Computed values

## amorphous Co83Zr10Ta7
DFT-r2SCAN results
remark: a learned potential made the glass
density: 9.420 g/cm³
formation energy: 0.020 eV/atom

## LaNb2O6 [Pnma]
DFT-r2SCAN results
density: 5.90 g/cm³
energy above competing phases: 21 meV/atom
cohesive energy: 6.94 eV/atom
states at Fermi level: 0.17 per eV per atom

## Li7O3 [R-3]
DFT-r2SCAN results
density: 1.84 g/cm³
energy above competing phases: 63 meV/atom
cohesive energy: 3.68 eV/atom

## FeNi2Al3 [P4/mmm]
DFT-r2SCAN results
density: 6.055 g/cm³
mean distance to the nearest neighbour: 2.451 Å
lattice constant a: 2.892 Å
lattice constant c: 8.333 Å
mean distance from the Fe site to its 14 nearest neighbours: 2.622 Å

## YMnS3 [Pnma]
DFT-r2SCAN results
density: 4.07 g/cm³

## Mg2RuPtIn2 [P42/nnm]
DFT-r2SCAN results
density: 7.68 g/cm³
energy above competing phases: 46 meV/atom
cohesive energy: 3.80 eV/atom
states at Fermi level: 0.20 per eV per atom

## CoPt2Te4 [Fd-3m]
vdW-DF-cx results
density: 9.80 g/cm³
states at Fermi level: 0.51 per eV per atom

## amorphous Ti33Pb28Nb20Si19 oxide
r²SCAN+rVV10 results
remark: a learned potential made the glass; the cells have voids
density: 5.02 g/cm³

## La2Au3Zn [Fmmm]
DFT-r2SCAN results
density: 10.8 g/cm³

## amorphous As36Se64
r²SCAN+rVV10 results
remark: a learned potential made the glass
density: 4.374 g/cm³
Young's modulus: 13.592 GPa
mean coordination: 2.360
mean bond length: 2.419 Å
formation energy: -0.027 eV/atom

## CaCuZnSn2 [I-4m2]
DFT-r2SCAN results
density: 6.07 g/cm³

## Na2TbWO4(PO4) [Ibca]
DFT-r2SCAN results
density: 4.82 g/cm³